{"formula": "trigonal PdAs₂O₆", "sg": "P-31m", "xc": "r2SCAN", "unit-cell volume (9 atoms) [Å³]": 95.13}
{"formula": "trigonal MnSe", "sg": "P-3m1", "xc": "r²SCAN+rVV10", "unit cell volume [Å³]": 92.96, "number of formula units Z": 2}
{"formula": "triclinic HgGa₂SeS₃", "sg": "P1", "xc": "r2SCAN", "unit cell volume (7 atoms) [Å³]": 165.9, "volume per atom [Å³]": 23.70}
{"formula": "trigonal ZrTaGeSn", "sg": "P3m1", "xc": "r2SCAN", "cell volume [Å³]": 337.6, "number of formula units Z": 4}
{"formula": "MgLa2NbO6", "sg": "R-3", "xc": "r2SCAN", "volume of the unit cell (hexagonal axes) [Å³]": 381.3, "number of atoms in the cell": 30, "volume per atom [Å³]": 12.71}
{"formula": "monoclinic CdMg₃ZnSTe₄", "sg": "Cm", "xc": "MACE-MPA-0 (machine-learned potential)", "unit cell volume [Å³]": 633.2, "number of formula units Z": 2, "volume per atom [Å³]": 31.66}
{"formula": "V2W3N5", "sg": "P-6m2", "xc": "PET-MAD-S 1.6 (machine-learned potential)", "unit cell volume [Å³]": 95.55, "number of formula units Z": 1, "volume per atom [Å³]": 9.555}
{"formula": "monoclinic Na₂MnZr₂S₆", "sg": "C2/m", "xc": "r2SCAN", "volume of the unit cell (22 atoms) [Å³]": 481.6}
{"formula": "tetragonal ordered Ta₀.₇₅Nb₀.₂₅C", "sg": "P4/mmm", "xc": "PET-MAD-S 1.6 (machine-learned potential)", "cell volume V (8 atoms) [Å³]": 89.21}
{"formula": "rhombohedral Ta₁₄W₁₄O₇₆Te", "sg": "R3", "xc": "r²SCAN+rVV10", "cell volume (hexagonal axes, Z = 3) [Å³]": 4930}
{"formula": "monoclinic Nb₆GeC₃", "sg": "P2₁/m", "xc": "r2SCAN", "volume of the conventional unit cell (20 atoms) [Å³]": 285.2}
{"formula": "layered monoclinic GeS₂", "xc": "vdW-DF2", "cell volume V (48 atoms) [Å³]": 1373}